compound & space group & system & method & remark & result \\
\hline
In$_2$Se$_2$S & I4$_1$md & S on the In site & r2SCAN+rVV10 with HSE06 band edges & From another starting structure this defect rearranged the whole cell, so a lower form exists, its energies are upper limits, and its levels may be wrong & zero-phonon line (ZPL) for electron capture at q = 0 1.36 eV; structural relaxation energy after a defect of charge 0 captures an electron 0.45 eV; average phonon energy ⟨ħω⟩ for electron trapping at a defect of charge 0 18 meV; lower limit on the Huang–Rhys factor for electron capture by a center of charge 0 24.9; classical energy barrier to non-radiative electron capture by the defect in charge state 0 0.45 eV; E$_{em}$ (radiative e⁻ capture, initial charge 0) 0.91 eV \\
Mg2ZnSe2S & Cmc21 & S vacancy & r2SCAN with HSE06 band edges & - & ZPL for capture of a valence-band hole (initial charge state +1) 1.90 eV; relaxation energy E$_{rel}$ (hole capture, initial charge +1) 1.19 eV; mean phonon energy ħω for hole capture at q = +1 21 meV; lower bound to the Huang-Rhys S factor for hole capture at a centre in charge state +1 55.5; crossing-point barrier for nonradiative multiphonon hole capture by the center in charge state +1 0.11 eV; luminescence peak if a centre of charge +1 captures a hole radiatively 0.72 eV \\
BaTi$_4$O$_9$ & Pmmn & Cl-on-O substitution, atomic position 4e: 0.25, 0.6, 0.94 & r2SCAN with HSE06 band edges & further charges may be stable & ZPL for capture of a valence-band hole (initial charge state 0) 3.83 eV; relaxation energy E$_{rel}$ (hole capture, initial charge 0) 0.73 eV; mean phonon energy ħω for hole capture at q = 0 83 meV; lower bound to the Huang-Rhys S factor for hole capture at a centre in charge state 0 8.8; crossing-point barrier for nonradiative multiphonon hole capture by the center in charge state 0 3.28 eV; luminescence peak if a centre of charge 0 captures a hole radiatively 3.10 eV \\
olivine-type Ca$_2$SiSe$_4$ & - & Ca-site vacancy, 4c site (0.23, 0.25, 0.48) & r2SCAN+rVV10 with HSE06 band edges & - & zero-phonon line (ZPL) for electron capture at q = -1 1.96 eV; structural relaxation energy after a defect of charge -1 captures an electron 0.47 eV; average phonon energy ⟨ħω⟩ for electron trapping at a defect of charge -1 28 meV; lower limit on the Huang–Rhys factor for electron capture by a center of charge -1 16.6; classical energy barrier to non-radiative electron capture by the defect in charge state -1 1.18 eV; E$_{em}$ (radiative e⁻ capture, initial charge -1) 1.49 eV \\
C$_8$H$_8$Cu$_2$N$_8$ & P2$_1$/c & Si-on-N substitution, atomic position 4e: 0.32, 0.04, 0.6 & r2SCAN+rVV10 with HSE06 band edges & - & zero-phonon line (ZPL) for electron capture at q = 0 2.13 eV; structural relaxation energy after a defect of charge 0 captures an electron 1.35 eV; average phonon energy ⟨ħω⟩ for electron trapping at a defect of charge 0 44 meV; classical energy barrier to non-radiative electron capture by the defect in charge state 0 0.11 eV; E$_{em}$ (radiative e⁻ capture, initial charge 0) 0.79 eV; emission linewidth at 300 K for electron capture by the 0 charge state 0.69 eV \\
Ga$_4$SiO$_8$ & C2/m & Ga-site vacancy, atomic position 4i: 0.46, 0, 0.28 & r2SCAN with HSE06 band edges & - & zero-phonon line (ZPL) for electron capture at q = -2 1.70 eV; structural relaxation energy after a defect of charge -2 captures an electron 1.40 eV; average phonon energy ⟨ħω⟩ for electron trapping at a defect of charge -2 75 meV; lower limit on the Huang–Rhys factor for electron capture by a center of charge -2 18.8; classical energy barrier to non-radiative electron capture by the defect in charge state -2 0.02 eV \\
Y$_2$OS$_2$ & P2$_1$/c & native Y interstitial & r2SCAN with HSE06 band edges & further charges may be stable & zero-phonon line (ZPL) for electron capture at q = +3 1.81 eV; structural relaxation energy after a defect of charge +3 captures an electron 0.76 eV; E$_{em}$ (radiative e⁻ capture, initial charge +3) 1.05 eV; emission linewidth at 300 K for electron capture by the +3 charge state 0.48 eV \\
sulvanite Cu$_3$VS$_4$ & - & S-site vacancy & r2SCAN with HSE06 band edges & further charges may be stable & zero-phonon line (ZPL) for electron capture at q = +1 1.11 eV; structural relaxation energy after a defect of charge +1 captures an electron 0.22 eV; average phonon energy ⟨ħω⟩ for electron trapping at a defect of charge +1 18 meV; lower limit on the Huang–Rhys factor for electron capture by a center of charge +1 12.4; classical energy barrier to non-radiative electron capture by the defect in charge state +1 0.89 eV; E$_{em}$ (radiative e⁻ capture, initial charge +1) 0.89 eV \\
wollastonite (CaSiO$_3$) & P$\bar{1}$ & Li-on-Ca substitution, atomic position 2i: 0.03, 0.25, 0.01 & r2SCAN with HSE06 band edges & further charges may be stable & zero-phonon line (ZPL) for electron capture at q = 0 4.64 eV; structural relaxation energy after a defect of charge 0 captures an electron 1.31 eV; average phonon energy ⟨ħω⟩ for electron trapping at a defect of charge 0 69 meV; lower limit on the Huang–Rhys factor for electron capture by a center of charge 0 18.9; classical energy barrier to non-radiative electron capture by the defect in charge state 0 2.12 eV; E$_{em}$ (radiative e⁻ capture, initial charge 0) 3.33 eV \\
Li2O & Fm-3m & Li vacancy & r2SCAN with HSE06 band edges & further charges may be stable & zero-phonon line (ZPL) for electron capture at q = 0 5.05 eV; structural relaxation energy after a defect of charge 0 captures an electron 1.17 eV; average phonon energy ⟨ħω⟩ for electron trapping at a defect of charge 0 75 meV; classical energy barrier to non-radiative electron capture by the defect in charge state 0 3.21 eV; E$_{em}$ (radiative e⁻ capture, initial charge 0) 3.88 eV \\
Pb$_3$GeO$_5$ & P2$_1$ & N-on-O substitution, Wyck. 2a, frac. coords. 0.33 0.09 0.31 & r2SCAN with HSE06 band edges & - & zero-phonon line (ZPL) for electron capture at q = 0 2.31 eV; structural relaxation energy after a defect of charge 0 captures an electron 0.82 eV; average phonon energy ⟨ħω⟩ for electron trapping at a defect of charge 0 40 meV; lower limit on the Huang–Rhys factor for electron capture by a center of charge 0 20.4; classical energy barrier to non-radiative electron capture by the defect in charge state 0 0.67 eV; E$_{em}$ (radiative e⁻ capture, initial charge 0) 1.49 eV \\
tetragonal PbTiO$_3$ & - & Cl-on-O substitution, Wyckoff position 1b at (0.5, 0.5, 0.84) & r2SCAN with HSE06 band edges & further charges may be stable & ZPL for capture of a valence-band hole (initial charge state 0) 2.60 eV; relaxation energy E$_{rel}$ (hole capture, initial charge 0) 0.68 eV; mean phonon energy ħω for hole capture at q = 0 84 meV; lower bound to the Huang-Rhys S factor for hole capture at a centre in charge state 0 8.1; crossing-point barrier for nonradiative multiphonon hole capture by the center in charge state 0 1.34 eV; luminescence peak if a centre of charge 0 captures a hole radiatively 1.91 eV \\
C$_{10}$H$_{12}$La$_2$O$_{16}$ & P2$_1$/c & N-on-O substitution, atomic position 4e: 0.03, 0.7, 0.1 & r2SCAN+rVV10 with HSE06 band edges & - & ZPL for capture of a valence-band hole (initial charge state -1) 3.35 eV; relaxation energy E$_{rel}$ (hole capture, initial charge -1) 0.99 eV; mean phonon energy ħω for hole capture at q = -1 84 meV; lower bound to the Huang-Rhys S factor for hole capture at a centre in charge state -1 11.8; crossing-point barrier for nonradiative multiphonon hole capture by the center in charge state -1 1.40 eV; luminescence peak if a centre of charge -1 captures a hole radiatively 2.36 eV \\
Er$_3$CuSnS$_7$ & P6$_3$ & Sb-on-Sn substitution & r2SCAN with HSE06 band edges & - & zero-phonon line (ZPL) for electron capture at q = +1 1.25 eV; structural relaxation energy after a defect of charge +1 captures an electron 0.57 eV; average phonon energy ⟨ħω⟩ for electron trapping at a defect of charge +1 36 meV; lower limit on the Huang–Rhys factor for electron capture by a center of charge +1 15.7; classical energy barrier to non-radiative electron capture by the defect in charge state +1 0.21 eV; E$_{em}$ (radiative e⁻ capture, initial charge +1) 0.69 eV \\
Li2CN2 & I4/mmm & Cd on Li's site & r2SCAN with HSE06 band edges & - & ZPL for capture of a valence-band hole (initial charge state -1) 2.85 eV; relaxation energy E$_{rel}$ (hole capture, initial charge -1) 1.43 eV; luminescence peak if a centre of charge -1 captures a hole radiatively 1.42 eV; PL band width W(300 K) for hole capture by the -1 state 0.70 eV \\
C-type Sc$_2$O$_3$ & - & Mg interstitial defect & r2SCAN with HSE06 band edges & further charges may be stable & ZPL for capture of a valence-band hole (initial charge state +1) 4.63 eV; relaxation energy E$_{rel}$ (hole capture, initial charge +1) 1.03 eV; mean phonon energy ħω for hole capture at q = +1 62 meV; lower bound to the Huang-Rhys S factor for hole capture at a centre in charge state +1 16.6; crossing-point barrier for nonradiative multiphonon hole capture by the center in charge state +1 3.14 eV; luminescence peak if a centre of charge +1 captures a hole radiatively 3.60 eV \\
B$_6$P & R$\bar{3}$m & Se-on-P substitution & r2SCAN with HSE06 band edges & further charges may be stable & ZPL for capture of a valence-band hole (initial charge state 0) 2.10 eV; relaxation energy E$_{rel}$ (hole capture, initial charge 0) 0.43 eV; mean phonon energy ħω for hole capture at q = 0 39 meV; lower bound to the Huang-Rhys S factor for hole capture at a centre in charge state 0 10.9; crossing-point barrier for nonradiative multiphonon hole capture by the center in charge state 0 1.61 eV; luminescence peak if a centre of charge 0 captures a hole radiatively 1.67 eV \\
InAsSe$_3$ & Cmc2$_1$ & Se on the In site & r2SCAN+rVV10 with HSE06 band edges & further charges may be stable & ZPL for capture of a valence-band hole (initial charge state -1) 0.66 eV; relaxation energy E$_{rel}$ (hole capture, initial charge -1) 0.23 eV; mean phonon energy ħω for hole capture at q = -1 14 meV; lower bound to the Huang-Rhys S factor for hole capture at a centre in charge state -1 16.9; crossing-point barrier for nonradiative multiphonon hole capture by the center in charge state -1 0.20 eV; luminescence peak if a centre of charge -1 captures a hole radiatively 0.43 eV \\
8H-SiC & - & Al-on-Si substitution, 2b site (1/3, 2/3, 0.75) & DD-RSH-CAM & further charges may be stable & zero-phonon line (ZPL) for electron capture at q = 0 2.16 eV; structural relaxation energy after a defect of charge 0 captures an electron 0.35 eV; average phonon energy ⟨ħω⟩ for electron trapping at a defect of charge 0 89 meV; lower limit on the Huang–Rhys factor for electron capture by a center of charge 0 3.9; classical energy barrier to non-radiative electron capture by the defect in charge state 0 2.34 eV; E$_{em}$ (radiative e⁻ capture, initial charge 0) 1.81 eV \\
Te$_2$O$_3$F$_2$ & P$\bar{1}$ & native Te interstitial & r2SCAN+rVV10 with HSE06 band edges & further charges may be stable & ZPL for capture of a valence-band hole (initial charge state +1) 2.72 eV; relaxation energy E$_{rel}$ (hole capture, initial charge +1) 0.87 eV; mean phonon energy ħω for hole capture at q = +1 38 meV; lower bound to the Huang-Rhys S factor for hole capture at a centre in charge state +1 22.8; luminescence peak if a centre of charge +1 captures a hole radiatively 1.85 eV \\
ZnSe$_2$O$_5$ & Pbcn & H interstitial defect & r2SCAN with HSE06 band edges & - & ZPL for capture of a valence-band hole (initial charge state -1) 2.51 eV; relaxation energy E$_{rel}$ (hole capture, initial charge -1) 0.96 eV; mean phonon energy ħω for hole capture at q = -1 55 meV; crossing-point barrier for nonradiative multiphonon hole capture by the center in charge state -1 0.63 eV; luminescence peak if a centre of charge -1 captures a hole radiatively 1.55 eV; PL band width W(300 K) for hole capture by the -1 state 0.61 eV \\
BaCaGa$_4$O$_8$ & Imm2 & Co-on-Ga substitution & r2SCAN with HSE06 band edges & further charges may be stable & zero-phonon line (ZPL) for electron capture at q = +1 3.04 eV; structural relaxation energy after a defect of charge +1 captures an electron 0.93 eV; average phonon energy ⟨ħω⟩ for electron trapping at a defect of charge +1 74 meV; lower limit on the Huang–Rhys factor for electron capture by a center of charge +1 12.6; E$_{em}$ (radiative e⁻ capture, initial charge +1) 2.11 eV \\
NaBa$_3$TaO$_6$ & R$\bar{3}$c & Ta on the Na site & r2SCAN with HSE06 band edges & further charges may be stable & ZPL for capture of a valence-band hole (initial charge state +3) 3.21 eV; relaxation energy E$_{rel}$ (hole capture, initial charge +3) 0.94 eV; mean phonon energy ħω for hole capture at q = +3 64 meV; lower bound to the Huang-Rhys S factor for hole capture at a centre in charge state +3 14.7; luminescence peak if a centre of charge +3 captures a hole radiatively 2.27 eV \\
Ag$_2$Ga$_2$Se$_3$S & C2 & Ga-site vacancy & r2SCAN with HSE06 band edges & - & zero-phonon line (ZPL) for electron capture at q = 0 0.91 eV; structural relaxation energy after a defect of charge 0 captures an electron 0.11 eV; E$_{em}$ (radiative e⁻ capture, initial charge 0) 0.80 eV; emission linewidth at 300 K for electron capture by the 0 charge state 0.18 eV \\
Zn$_2$TeSe & P$\bar{4}$m2 & F-on-Se substitution & r2SCAN+rVV10 with HSE06 band edges & - & zero-phonon line (ZPL) for electron capture at q = 0 1.08 eV; average phonon energy ⟨ħω⟩ for electron trapping at a defect of charge 0 10 meV; classical energy barrier to non-radiative electron capture by the defect in charge state 0 0.00 eV \\
CrVO4-type InPO$_4$ & Cmcm & C-on-O substitution, Wyckoff site 8f, x = 0, y = 0.25, z = 0.06 & r2SCAN with HSE06 band edges & - & zero-phonon line (ZPL) for electron capture at q = +2 2.82 eV; structural relaxation energy after a defect of charge +2 captures an electron 1.45 eV; average phonon energy ⟨ħω⟩ for electron trapping at a defect of charge +2 103 meV; lower limit on the Huang–Rhys factor for electron capture by a center of charge +2 14.1; classical energy barrier to non-radiative electron capture by the defect in charge state +2 0.32 eV; E$_{em}$ (radiative e⁻ capture, initial charge +2) 1.37 eV \\
alpha-quartz SiO$_2$ & P3$_2$21 & F interstitial defect & r2SCAN with HSE06 band edges & - & zero-phonon line (ZPL) for electron capture at q = 0 5.63 eV; average phonon energy ⟨ħω⟩ for electron trapping at a defect of charge 0 106 meV; E$_{em}$ (radiative e⁻ capture, initial charge 0) 4.64 eV; emission linewidth at 300 K for electron capture by the 0 charge state 0.78 eV \\
Mo$_2$SeS$_3$ & P3m1 & S on the Mo site, Wyck. 1a, frac. coords. 0 0 0 & r2SCAN+rVV10 with HSE06 band edges & further charges may be stable & ZPL for capture of a valence-band hole (initial charge state -1) 0.71 eV; relaxation energy E$_{rel}$ (hole capture, initial charge -1) 0.03 eV; luminescence peak if a centre of charge -1 captures a hole radiatively 0.68 eV; PL band width W(300 K) for hole capture by the -1 state 0.10 eV \\
Al$_2$GeSe & I$\bar{4}$2d & F-on-Se substitution & r2SCAN with HSE06 band edges & - & zero-phonon line (ZPL) for electron capture at q = 0 0.95 eV; structural relaxation energy after a defect of charge 0 captures an electron 0.75 eV; average phonon energy ⟨ħω⟩ for electron trapping at a defect of charge 0 19 meV; lower limit on the Huang–Rhys factor for electron capture by a center of charge 0 40.1; classical energy barrier to non-radiative electron capture by the defect in charge state 0 0.01 eV \\
SrIn$_2$Se$_4$ & Fddd & In on the Sr site, Wyckoff site 16f, x = 0.12, y = 0.37, z = 0.12 & r2SCAN+rVV10 with HSE06 band edges & further charges may be stable & ZPL for capture of a valence-band hole (initial charge state -1) 1.29 eV; relaxation energy E$_{rel}$ (hole capture, initial charge -1) 0.31 eV; mean phonon energy ħω for hole capture at q = -1 14 meV; lower bound to the Huang-Rhys S factor for hole capture at a centre in charge state -1 21.7; crossing-point barrier for nonradiative multiphonon hole capture by the center in charge state -1 0.78 eV; luminescence peak if a centre of charge -1 captures a hole radiatively 0.98 eV \\
BaMgO2 & P4/nmm & interstitial O & r2SCAN with HSE06 band edges & further charges may be stable & ZPL for capture of a valence-band hole (initial charge state -1) 2.45 eV; crossing-point barrier for nonradiative multiphonon hole capture by the center in charge state -1 0.04 eV \\
BaNbSbO$_6$ & P$\bar{3}$1c & N-on-O substitution & r2SCAN with HSE06 band edges & - & ZPL for capture of a valence-band hole (initial charge state -1) 2.17 eV; relaxation energy E$_{rel}$ (hole capture, initial charge -1) 1.08 eV; mean phonon energy ħω for hole capture at q = -1 54 meV; lower bound to the Huang-Rhys S factor for hole capture at a centre in charge state -1 20.0; crossing-point barrier for nonradiative multiphonon hole capture by the center in charge state -1 0.27 eV; luminescence peak if a centre of charge -1 captures a hole radiatively 1.09 eV \\